First-principles data

Q: What does r²SCAN give for tetragonal Co3Ir (space group I4/mmm, no. 139)?
A: The energy above hull is 27 meV/atom, the cohesive energy is 5.30 eV/atom, the states at Fermi level is 0.73 per eV per atom, the unenhanced Sommerfeld coefficient is 6.88 mJ/(mol K²), the density is 12.73 g/cm³ and the formation energy with spin-orbit coupling is 0.025 eV/atom.

Q: What does r²SCAN give for tetragonal NbRh4Al5 (space group P4/mmm, no. 123)?
A: The energy above hull is 16 meV/atom, the cohesive energy is 5.62 eV/atom, the states at Fermi level is 0.28 per eV per atom, the unenhanced Sommerfeld coefficient is 6.6 mJ/(mol K²) and the density is 7.64 g/cm³.

Task: estimate the r2SCAN+U result for cubic Mg2FeO4 (space group Fd-3m, no. 227).
Answer: energy above hull 147 meV/atom, states at Fermi level 0.57 per eV per atom, unenhanced Sommerfeld coefficient 9.45 mJ/(mol K²) and density 3.83 g/cm³

Q: What does r²SCAN give for monoclinic ZrNi3Si2 (space group C2/m, no. 12)?
A: The energy above hull is 0.0 meV/atom, the cohesive energy is 5.60 eV/atom, the states at Fermi level is 0.51 per eV per atom, the unenhanced Sommerfeld coefficient is 7.26 mJ/(mol K²) and the density is 6.89 g/cm³.

Task: estimate the r²SCAN result for tetragonal Zr2AuZn2 (space group P4/mbm, no. 127).
Answer: energy above hull 20 meV/atom, cohesive energy 3.99 eV/atom, states at Fermi level 0.56 per eV per atom, unenhanced Sommerfeld coefficient 6.55 mJ/(mol K²), density 9.40 g/cm³ and formation energy with spin-orbit coupling -0.462 eV/atom

Q: What does r²SCAN give for monoclinic Y6Si2TeS3 (space group C2/m, no. 12)?
A: The energy above hull is 57 meV/atom, the cohesive energy is 5.48 eV/atom, the states at Fermi level is 0.28 per eV per atom, the unenhanced Sommerfeld coefficient is 7.9 mJ/(mol K²), the density is 4.69 g/cm³ and the formation energy with spin-orbit coupling is -1.714 eV/atom.

Task: estimate the r²SCAN result for monoclinic Ba3Ir2Si4 (space group C2/m, no. 12).
Answer: energy above hull 82 meV/atom, cohesive energy 5.02 eV/atom, states at Fermi level 0.71 per eV per atom, unenhanced Sommerfeld coefficient 14.94 mJ/(mol K²), density 6.74 g/cm³ and formation energy with spin-orbit coupling -0.684 eV/atom

Q: What does r²SCAN give for cubic WMo3 (space group Fm-3m, no. 225)?
A: The energy above hull is 1 meV/atom, the cohesive energy is 6.22 eV/atom, the states at Fermi level is 0.53 per eV per atom, the unenhanced Sommerfeld coefficient is 5.00 mJ/(mol K²), the density is 12.47 g/cm³ and the formation energy with spin-orbit coupling is 0.003 eV/atom.

Q: What does r²SCAN give for SrMgPt4 (space group F-43m)?
A: The energy above hull is 86 meV/atom, the cohesive energy is 5.12 eV/atom, the states at Fermi level is 1.11 per eV per atom, the unenhanced Sommerfeld coefficient is 15.66 mJ/(mol K²), the density is 13.29 g/cm³ and the formation energy with spin-orbit coupling is -0.728 eV/atom.

Q: What does r²SCAN give for monoclinic Co4SbAs3 (space group Pm, no. 6)?
A: The energy above hull is 80 meV/atom, the cohesive energy is 3.86 eV/atom, the states at Fermi level is 0.48 per eV per atom, the unenhanced Sommerfeld coefficient is 9.12 mJ/(mol K²), the density is 8.42 g/cm³ and the formation energy with spin-orbit coupling is -0.103 eV/atom.

Task: estimate the r²SCAN result for trigonal Ag7Au2 (space group P-31m, no. 162).
Answer: energy above hull 14 meV/atom, cohesive energy 3.03 eV/atom, states at Fermi level 0.26 per eV per atom, unenhanced Sommerfeld coefficient 5.49 mJ/(mol K²), density 12.24 g/cm³ and formation energy with spin-orbit coupling -0.038 eV/atom

Q: What does r²SCAN give for MgPt2Zn (space group P4/mmm)?
A: The energy above hull is 0.0 meV/atom, the cohesive energy is 4.43 eV/atom, the states at Fermi level is 0.22 per eV per atom, the unenhanced Sommerfeld coefficient is 2.04 mJ/(mol K²), the density is 13.56 g/cm³ and the formation energy with spin-orbit coupling is -0.757 eV/atom.

Task: estimate the r²SCAN result for tetragonal Sc2NiAg (space group P4/mmm, no. 123).
Answer: energy above hull 2 meV/atom, cohesive energy 4.26 eV/atom, states at Fermi level 0.72 per eV per atom, unenhanced Sommerfeld coefficient 6.80 mJ/(mol K²) and density 6.01 g/cm³

Q: What does r²SCAN give for monoclinic IrCu5 (space group C2/m, no. 12)?
A: The energy above hull is 51 meV/atom, the cohesive energy is 4.38 eV/atom, the states at Fermi level is 0.53 per eV per atom, the unenhanced Sommerfeld coefficient is 7.56 mJ/(mol K²), the density is 11.71 g/cm³ and the formation energy with spin-orbit coupling is 0.045 eV/atom.

Q: What does r²SCAN give for monoclinic Mg4Cu2In5 (space group P2/m, no. 10)?
A: The energy above hull is 22 meV/atom, the cohesive energy is 2.53 eV/atom, the states at Fermi level is 0.32 per eV per atom, the unenhanced Sommerfeld coefficient is 8.4 mJ/(mol K²) and the density is 5.84 g/cm³.

Task: estimate the r²SCAN result for tetragonal Y4MgGa3 (space group P4/mmm, no. 123).
Answer: energy above hull 107 meV/atom, cohesive energy 3.86 eV/atom, states at Fermi level 0.56 per eV per atom, unenhanced Sommerfeld coefficient 10.48 mJ/(mol K²) and density 5.19 g/cm³

Task: estimate the r²SCAN result for orthorhombic Hf3TiC4 (space group Cmmm, no. 65).
Answer: energy above hull 39 meV/atom, cohesive energy 7.80 eV/atom, states at Fermi level 0.12 per eV per atom, unenhanced Sommerfeld coefficient 2.16 mJ/(mol K²), density 10.98 g/cm³ and formation energy with spin-orbit coupling -1.022 eV/atom

Task: estimate the r²SCAN result for Sr5IrAu (space group C2/c).
Answer: energy above hull 63 meV/atom, cohesive energy 3.10 eV/atom, states at Fermi level 0.53 per eV per atom, unenhanced Sommerfeld coefficient 8.68 mJ/(mol K²), density 4.54 g/cm³ and formation energy with spin-orbit coupling -0.294 eV/atom

Task: estimate the r²SCAN result for cubic La4PtAl12 (space group Im-3m, no. 229).
Answer: energy above hull 76 meV/atom, cohesive energy 4.33 eV/atom, states at Fermi level 0.22 per eV per atom, unenhanced Sommerfeld coefficient 8.8 mJ/(mol K²), density 5.03 g/cm³ and formation energy with spin-orbit coupling -0.535 eV/atom

Task: estimate the r²SCAN result for rhombohedral BaSr2Ag9 (space group R-3m, no. 166).
Answer: energy above hull 38 meV/atom, cohesive energy 2.82 eV/atom, states at Fermi level 0.45 per eV per atom, unenhanced Sommerfeld coefficient 12.7 mJ/(mol K²) and density 7.62 g/cm³

Task: estimate the r²SCAN result for orthorhombic Ni5Pt2Si3 (space group Cmc21, no. 36).
Answer: energy above hull 84 meV/atom, cohesive energy 5.35 eV/atom, states at Fermi level 0.51 per eV per atom, unenhanced Sommerfeld coefficient 12.0 mJ/(mol K²), density 10.55 g/cm³ and formation energy with spin-orbit coupling -0.474 eV/atom

Task: estimate the r²SCAN result for orthorhombic Nb4Ge2C (space group Pbam, no. 55).
Answer: energy above hull 106 meV/atom, cohesive energy 6.39 eV/atom, states at Fermi level 0.44 per eV per atom, unenhanced Sommerfeld coefficient 7.35 mJ/(mol K²) and density 7.87 g/cm³

Task: estimate the r²SCAN result for Y2Ni2Al (space group C2/c).
Answer: energy above hull 0.0 meV/atom, cohesive energy 4.75 eV/atom, states at Fermi level 0.76 per eV per atom, unenhanced Sommerfeld coefficient 9.00 mJ/(mol K²) and density 5.72 g/cm³

Q: What does r²SCAN give for MgCu4Zn8 (space group I4/m)?
A: The energy above hull is 67 meV/atom, the cohesive energy is 2.31 eV/atom, the states at Fermi level is 0.23 per eV per atom, the unenhanced Sommerfeld coefficient is 7.0 mJ/(mol K²) and the density is 7.62 g/cm³.

Q: What does r²SCAN give for YNiGe (space group Pnma)?
A: The energy above hull is 0.0 meV/atom, the cohesive energy is 5.05 eV/atom, the states at Fermi level is 0.54 per eV per atom, the unenhanced Sommerfeld coefficient is 3.78 mJ/(mol K²) and the density is 6.91 g/cm³.

Q: What does r²SCAN give for tetragonal ZrNi2Si3 (space group I4/mmm, no. 139)?
A: The energy above hull is 0.0 meV/atom, the cohesive energy is 5.55 eV/atom, the states at Fermi level is 0.33 per eV per atom, the unenhanced Sommerfeld coefficient is 4.62 mJ/(mol K²) and the density is 5.81 g/cm³.

Q: What does r²SCAN give for tetragonal SrAuZnSi2 (space group I-4m2, no. 119)?
A: The energy above hull is 17 meV/atom, the cohesive energy is 3.67 eV/atom, the states at Fermi level is 0.22 per eV per atom, the unenhanced Sommerfeld coefficient is 2.60 mJ/(mol K²), the density is 7.00 g/cm³ and the formation energy with spin-orbit coupling is -0.479 eV/atom.

Task: estimate the r²SCAN result for Zr4AgZn3 (space group P4/mmm).
Answer: energy above hull 63 meV/atom, cohesive energy 3.96 eV/atom, states at Fermi level 0.98 per eV per atom, unenhanced Sommerfeld coefficient 18.48 mJ/(mol K²) and density 7.36 g/cm³

Task: estimate the r2SCAN+rVV10 result for monoclinic Sr2U3S8 (space group C2/m, no. 12).
Answer: energy above hull 98 meV/atom, cohesive energy 5.53 eV/atom, states at Fermi level 0.30 per eV per atom, unenhanced Sommerfeld coefficient 9.2 mJ/(mol K²), density 5.07 g/cm³ and formation energy with spin-orbit coupling -1.960 eV/atom

Q: What does r²SCAN give for tetragonal PaCo2Ni (space group P4/mmm, no. 123)?
A: The energy above hull is 39 meV/atom, the cohesive energy is 5.33 eV/atom, the states at Fermi level is 0.62 per eV per atom, the unenhanced Sommerfeld coefficient is 5.80 mJ/(mol K²), the density is 12.43 g/cm³ and the formation energy with spin-orbit coupling is -0.253 eV/atom.

Q: What does r²SCAN give for tetragonal Lu5In3O (space group I4/mcm, no. 140)?
A: The energy above hull is 0.0 meV/atom, the cohesive energy is 4.65 eV/atom, the states at Fermi level is 0.24 per eV per atom, the unenhanced Sommerfeld coefficient is 5.13 mJ/(mol K²) and the density is 9.48 g/cm³.

Task: estimate the r²SCAN result for orthorhombic La7GeN5 (space group Cmcm, no. 63).
Answer: energy above hull 8 meV/atom, cohesive energy 5.61 eV/atom, states at Fermi level 0.31 per eV per atom, unenhanced Sommerfeld coefficient 9.6 mJ/(mol K²) and density 6.75 g/cm³